PET-MAD-S 1.6 (machine-learned potential) run on NbV2C2 (R-3m, rhombohedral) finished: elastic stiffness c44 = 91.28 GPa, Poisson's ratio from the Hill-averaged bulk and shear moduli = 0.243, polycrystalline P-wave velocity = 7.699 km s⁻¹, transverse acoustic velocity vT in polycrystalline form = 4.484 km s⁻¹, Debye characteristic temperature from elastic data = 663.1 K